formula, space group, theory, result
rhombohedral Ca1 Fe1 O12 P3 Ti1, R3c, r²SCAN+U, NN P–O separation 1.51 Å; NN Ti–O separation 1.89 Å; NN Fe–O separation 1.93 Å; NN Ca–O separation 2.36 Å
KCu2H3Se2O10, C2/m, r²SCAN, NN H–O separation 0.98 Å; NN Se–O separation 1.62 Å; NN Cu–O separation 1.94 Å; NN K–O separation 2.72 Å
MoFe2B4, Immm, r²SCAN, minimum B–B interatomic distance 1.78 Å; NN Fe–B separation 2.10 Å; NN Mo–B separation 2.34 Å
Sr2IrZn6, P-3m1, r²SCAN, NN Ir–Zn separation 2.61 Å; NN Sr–Zn separation 3.12 Å
monoclinic Co1 Na1 Se3 V1, P2₁/m, r²SCAN, NN Co–Se separation 2.34 Å; NN V–Se separation 2.54 Å; NN Na–Se separation 2.95 Å
rhombohedral Ag4 S8 Te3, R-3m, r²SCAN, NN Ag–S separation 2.44 Å; NN Te–S separation 2.69 Å; minimum Ag–Ag interatomic distance 2.72 Å
tetragonal Ag1 Ba2 Pt3 Sn4, P-4m2, r²SCAN, NN Pt–Sn separation 2.70 Å; NN Ag–Sn separation 2.76 Å; NN Ba–Pt separation 3.58 Å
rhombohedral Cu1 F3, R-3c, r²SCAN, NN Cu–F separation 1.88 Å
tetragonal Fe2 Hf3 Ni1, P4/mmm, r²SCAN, NN Hf–Fe separation 2.69 Å; NN Hf–Ni separation 2.75 Å
orthorhombic P1 Sr1 Zn1, Pnma, r²SCAN, NN Zn–P separation 2.40 Å; NN Sr–P separation 3.01 Å
cubic Cu1 Ni5 Te8, F-43m, r²SCAN, NN Ni–Te separation 2.48 Å; NN Cu–Te separation 2.52 Å
monoclinic Ba2 Br8 Pa1, C2/m, r²SCAN+rVV10, NN Pa–Br separation 2.80 Å; NN Ba–Br separation 3.09 Å
monoclinic Cl7 Cr1 In4, C2/m, r²SCAN+U+rVV10, NN Cr–Cl separation 2.38 Å; NN In–Cl separation 2.68 Å
tetragonal Cu1 Sc4 Zn1, P4/mmm, r²SCAN, NN Sc–Cu separation 2.81 Å; NN Sc–Zn separation 2.89 Å
orthorhombic Ca1 Mg2 Se3, Immm, r²SCAN, NN Mg–Se separation 2.70 Å; NN Ca–Se separation 2.85 Å
cotunnite-type CaH₂, -, r²SCAN, NN Ca–H separation 2.24 Å
monoclinic Ca1 Cl12 Mg5, C2/m, r²SCAN+rVV10, NN Mg–Cl separation 2.50 Å; NN Ca–Cl separation 2.69 Å
tetragonal Pt1 Rh1 Sc2, P4/mmm, r²SCAN, NN Sc–Rh separation 2.80 Å; NN Sc–Pt separation 2.83 Å
tetragonal Cu1 La2 Ni2, P4/mbm, r²SCAN, minimum Ni–Ni interatomic distance 2.44 Å; NN La–Ni separation 2.81 Å; NN Ni–Cu separation 2.93 Å
tetragonal Al2 Hf1 Ni4 Ti1, P4/mmm, r²SCAN, NN Ni–Al separation 2.53 Å; NN Ti–Ni separation 2.53 Å; NN Hf–Ni separation 2.63 Å
tetragonal Ag1 Br6 K2 Sn1, I4/m, r²SCAN+rVV10, NN Ag–Br separation 2.75 Å; NN Sn–Br separation 2.77 Å; NN K–Br separation 3.42 Å
Zn2AsBr, I-42d, r²SCAN+rVV10, NN Zn–As separation 2.35 Å; NN Zn–Br separation 2.70 Å
monoclinic Ag2 Ba1 S1 Si1 Te3, Cm, r²SCAN+rVV10, NN Si–S separation 2.11 Å; NN Si–Te separation 2.51 Å; NN Ag–S separation 2.66 Å; NN Ba–S separation 3.25 Å
Zr8Si, I4/mmm, r²SCAN, NN Zr–Si separation 3.02 Å; minimum Zr–Zr interatomic distance 3.02 Å
cubic Mg1 N2 Ni6 Zn1, Fm-3m, r²SCAN, NN Ni–N separation 1.88 Å; NN Mg–Ni separation 2.65 Å; NN Ni–Zn separation 2.65 Å
La5Pd2Al3, Cmcm, r²SCAN, NN Pd–Al separation 2.53 Å; NN La–Pd separation 2.88 Å; NN La–Al separation 3.17 Å
monoclinic Mg1 Pd8 V2, C2/m, r²SCAN, NN V–Pd separation 2.64 Å; NN Mg–Pd separation 2.71 Å
monoclinic Ir7 Ru3, C2/m, r²SCAN, minimum Ru–Ru interatomic distance 2.66 Å; NN Ru–Ir separation 2.67 Å; minimum Ir–Ir interatomic distance 2.69 Å
tetragonal As2 Cu4 Y1, P4₂/mnm, r²SCAN, NN Cu–As separation 2.41 Å; NN Y–As separation 2.96 Å
cubic Cu3 F12 K1 Li4, Im-3, r²SCAN, NN Cu–F separation 1.85 Å; NN Li–F separation 2.02 Å; NN K–F separation 2.73 Å
monoclinic H1 Na2 O4 P1, P2₁, r²SCAN, NN H–O separation 1.03 Å; NN P–O separation 1.51 Å; NN Na–O separation 2.27 Å
MgTaN2, I41/amd, r²SCAN, NN Mg–N separation 2.14 Å; NN Ta–N separation 2.14 Å